Crystal & Symmetry & Functional & Remark & Result \\
\hline
monoclinic SnIrTe & P21/c & r²SCAN & - & shear elastic modulus 73 GPa; Young's modulus of elasticity 182 GPa \\
monoclinic Cd3BiCl3 & Pm & r²SCAN & doubtful: the cells may differ in a second way, such as a distortion that only some of them made, so their differences needn't come from the stated change & hole effective mass m_h* harmonically averaged over directions 0.245 m₀; VRH shear modulus G 5.91 GPa; Hill Young's modulus E_H 15.48 GPa \\
trigonal Cs2MgMnH6 & P-3m1 & r2SCAN shifted to the HSE06 gap & - & calculated excess of the optical onset over the energy gap 0.56 eV; direct absorption edge (α = 10 μm⁻¹) 3.34 eV; optical absorption coefficient for vertical transitions at a wavelength of 589 nm 0.00 per μm; ideal PCE at 0.5 μm absorber thickness (direct transitions only) 3.9 % \\
orthorhombic Rb2ZrSeS2 & Cmcm & r2SCAN+rVV10 & - & energy separation between the two highest valence bands 0.28 eV \\
rhombohedral Li3Pm3ZrSe8 & R-3m & r2SCAN+rVV10 & - & average volume per atom 25 Å³/atom \\
Rb3AmO4 & P2/c & r²SCAN & - & calculated direct band gap 0.65 eV; calculated E_g^SOC 0.50 eV \\
rhombohedral Hf3Zr3TiN8 & R-3m & HSE06 & - & calculated E_g 0.0 eV \\
tetragonal Ga2GeSe & I-42d & r²SCAN & - & largest ω_LO among the polar modes 302 cm^-1 \\